{"compound": "La2Ga3Al5", "space_group": "P-4m2", "method": "r2SCAN", "ε_2^inter(3 eV)": 21, "ε_2^inter(5 eV)": 7.2}
{"compound": "BaRuPtO6", "space_group": "P312", "system": "(11-20) surface, 5.3 Å film", "method": "r2SCAN+rVV10", "calculated band gap E_g [eV]": 0.60}
{"compound": "Y6Ge2PTe3", "space_group": "C2/m", "method": "r2SCAN+rVV10", "band center ε_3p − E_F of occupied P states [eV]": -3.19, "number of electrons in occupied 5s states per Te atom": 1.6, "band center ε_5s − E_F of occupied Te states [eV]": -12.20, "number of electrons in occupied 5p states per Te atom": 4.6, "band center ε_5p − E_F of occupied Te states [eV]": -3.84}
{"compound": "4H-SnSe2", "lab value": "SnSe2 (P-3m1): static permittivity = 10 (along c, infrared reflectivity)", "method": "r2SCAN and r2SCAN+rVV10", "static k value": 16.3}
{"compound": "Ba2GeS3F2", "space_group": "Pnma, no. 62", "method": "r2SCAN", "strongest infrared line wavenumber [1/cm]": 232, "intensity of the strongest infrared line [km/mol]": 405, "combined IR intensity of all vibrational modes [km/mol]": 2294, "highest longitudinal-optic (LO) polar mode frequency [1/cm]": 466}
{"compound": "Bi3(TeO6)(BO3)", "space_group": "P63", "system": "Sn on Bi's site", "method": "r2SCAN with HSE06 band edges", "(+/-) transition level above the valence band [eV]": 2.41, "(+/-) transition level below the conduction band [eV]": 1.62}
{"compound": "MnF5", "space_group": "P21", "method": "r2SCAN+U+rVV10", "Pugh's ductility index (B/G)": 1.36, "longitudinal sound velocity [km/s]": 3.00, "sound velocity v_T (shear mode) [km/s]": 1.83, "Debye sound velocity v_D [km/s]": 2.02, "Debye temperature (Θ_D) [K]": 261, "minimum lattice contribution to the thermal conductivity [W/m·K]": 0.70}
{"compound": "Cu4Au3", "space_group": "Immm, no. 71", "method": "r2SCAN", "elastic shear modulus [GPa]": 39.0, "Young's modulus E [GPa]": 108, "Poisson's ratio ν": 0.39, "mass density [g/cc]": 14.2, "bulk modulus [GPa]": 158, "universal anisotropic index": 2.1}